Simulation summary

| compound | symmetry | theory | result |
|---|---|---|---|
| PtCu₃ | R-3m | PBEsol | unit cell volume (hexagonal axes, Z = 3) 150.5 Å³ |
| Rh₂Pt₂AlGe₃ | Pm | r2SCAN | volume of the conventional unit cell (8 atoms) 124.8 Å³ |
| SrNiS₃ | P6₃/mmc | AM05 | cell volume V 192.6 Å³; number of atoms in the cell 10 |
| SrCa3SiGe | Cm | MACE-MPA-0+D3(BJ) (machine-learned potential) | volume of the unit cell (48 atoms) 1328 Å³ |
| Pd₃Sn₂Sb | Pnma | r2SCAN+rVV10 | unit cell volume (24 atoms) 478.1 Å³ |
| B1 cadmium sulphide | - | SevenNet-l3i5 (machine-learned potential) | volume of the conventional unit cell 166.9 Å³; number of atoms in the cell 8 |
| Sr2RhAuN | P4/mmm | r2SCAN+SOC | unit cell volume (5 atoms) 109.4 Å³ |
| AgTaO₃ (silver tantalate) | R-3c | PBEsol | unit cell volume (hexagonal axes, Z = 6) 359.2 Å³ |
| Co₂C (dicobalt carbide) | Pnnm | HISS | volume of the unit cell 50.86 Å³; number of atoms in the cell 6; volume per atom 8.476 Å³ |
| Sc₂BiSbO₈ | Cmmm | PBEsol | unit-cell volume 297.4 Å³; number of atoms in the cell 24 |
| HfSiS | P4/nmm | r2SCAN+rVV10 | conventional cell volume (Z = 2) 99.00 Å³ |
| Ni₁₄AlSn | P4/mmm | r2SCAN | unit cell volume (16 atoms) 179.2 Å³ |
| SnGe₂SiO₈ | P-1 | rigid-ion Morse (force field) | unit-cell volume 116.7 Å³; number of formula units Z 1 |
| HfNb₂CN₂ | I4mm | HSE06 | conventional cell volume 133.8 Å³; number of formula units Z 2 |
| Nb2MnRu | Fm-3m | revTPSS | volume of the unit cell (16 atoms) 239.5 Å³ |
| AuSbSn | F-43m | WC | unit cell volume 311.9 Å³; number of atoms in the cell 12 |
| FeTa₂O₆ (iron(II) tantalate) | P4₂/mnm | r2SCAN+U | unit cell volume (18 atoms) 209.3 Å³ |
| MAX-phase V₂GaN | - | PET-OMAD-S (machine-learned potential) | unit-cell volume (Z = 2) 90.77 Å³; volume per atom 11.35 Å³ |
| Pt2Ag2Zn | I4/mmm | PET-OMat-S (machine-learned potential) | volume of the unit cell (10 atoms) 159.7 Å³ |
| FeNiB | Ima2 | MACE-MPA-0 (machine-learned potential) | conventional cell volume 107.1 Å³; number of formula units Z 4; volume per atom 8.924 Å³ |
| AgLi₂AsS₄ | I-42m | PBEsol | volume of the unit cell (Z = 2) 324.4 Å³ |
| Ti₃Co₅Al₂ | P4/mmm | PBEsol | unit cell volume (Z = 1) 121.5 Å³ |
| HfTi2NbN4 | P-6m2 | PET-OMAD-S (machine-learned potential) | volume of the unit cell 80.80 Å³; number of atoms in the cell 8; volume per atom 10.10 Å³ |
| Ta₃Ni | Pm-3n | PBEsol | unit cell volume 127.9 Å³; number of atoms in the cell 8 |